Within HSE, KBi3O4Cl2 in Cmcm is found to have a calculated Eg^dir of 3.67 eV, a calculated E_gap with SO coupling of 3.37 eV and a calculated SOC-corrected minimum direct gap of 3.39 eV. Within r²SCAN, Ga3O12Sc2Y3 in Ia-3d, no. 230 is found to have a V/N of 12 Å3/atom. Within r²SCAN+rVV10, amorphous Al70Mg30 oxide (remark: a learned potential made the glass) is found to have a harmonic vibrational heat capacity per unit mass at 500 K of 1.03 J/(g K) and a harmonic vibrational heat capacity per unit mass at 600 K of 1.09 J/(g K). Y5AgZn2 in I4/mcm was studied in r²SCAN, where its EFG Vzz (Ag) equals -3.08 ×10²¹ V/m², its (Vxx − Vyy)/Vzz at the Ag site equals 0.00, its EFG Vzz (Zn) equals -4.60 ×10²¹ V/m², its (Vxx − Vyy)/Vzz at the Zn site equals 0.66, its Zn quadrupolar coupling constant CQ (absolute value) equals 13.6 MHz and its highest NQR transition frequency for Zn equals 3.80 MHz. Pnma ThS2(001) on R-3c Al2O3(0001) was studied in r²SCAN+rVV10, where its ideal work of separation (W_sep) equals 1.27 J m⁻², its minimum distance across the interface d_min equals 2.16 Å and its interfacial dipole energy equals 1.92 eV. La4MgPt in F-43m, no. 216 was studied in r²SCAN, where its G-modulus equals 18.3 GPa, its E equals 48.2 GPa, its Poisson's ratio ν equals 0.32, its D_calc equals 6.70 g/cm^3, its bulk modulus of elasticity equals 44.4 GPa and its elastic anisotropy index Aᵁ equals 0.04. CoCuGe2Zr2 in Pmc2_1, no. 26 was studied in r²SCAN+rVV10, where its D_calc equals 7.91 g/cm^3, its ΔE vs. competing phases equals 10 meV/atom, its E_coh equals 5.54 eV/atom and its Fermi-level density of states equals 0.25 per eV per atom. the MgPb3S5Sn(11-20) surface in R3m, no. 160 (4.0 Å film) was studied in TASK, where its E_vac − E_VBM equals 5.0 eV. CsIn5Te8 in P2, no. 3 (temperature: 600, bands: hse06, carriers: holes, doping: 19) was studied in r²SCAN's bands fitted to HSE06's (with spin-orbit coupling), where its HSE06 band gap of the underlying bands, including spin–orbit coupling equals 1.20 eV. CaCdO8Sn3 in Cm, no. 8 (on the lattice of SrCaSn3O8) was studied in r²SCAN, where its lowest zone-centre optic mode frequency (negative when imaginary) equals 97.32 cm^-1, its mean electronic dielectric constant ε∞ equals 3.751 and its mean long-wavelength refractive index equals 1.937. Within LDA, Mn2CoSn3 in Cmmm is found to have a V/N of 17 Å3/atom. RbSc5Te8 in C2/m, no. 12 was studied in HSE06+SOC, where its intrinsic σ/τ at 600 K equals 0.0057 ×10¹⁸ per Ω m s and its intrinsic σ/τ at 900 K equals 0.10 ×10¹⁸ per Ω m s. Within r²SCAN, CoHPSr in P4/nmm, no. 129 is found to have a minimum cobalt–phosphorus bond distance d_min of 2.21 Å and a minimum strontium–hydrogen bond distance d_min of 2.42 Å. Ge3PtSr in I4mm, no. 107 was studied in HSE06+SOC, where its undoped thermopower S at 300 K with relaxation time inversely proportional to the DOS equals -2 μV K⁻¹, its undoped thermopower S at 600 K with relaxation time inversely proportional to the DOS equals -3 μV K⁻¹ and its undoped thermopower S at 900 K with relaxation time inversely proportional to the DOS equals -5 μV K⁻¹. BiNSr4Te in I4mm, no. 107 (at 600 K) was studied in r²SCAN+rVV10, where its third-order anharmonic force in classically sampled thermal configurations as a percent of the harmonic force equals 24, its 100 × τ_4ph⁻¹/τ_total⁻¹ for heat-carrying modes equals 21 and its coherences' conductivity κC as a percentage of total lattice thermal conductivity equals 15. the InMg3Pd2(110) surface in P4/mmm, no. 123 (6.6 Å film) was studied in r²SCAN, where its WF equals 4.0 eV.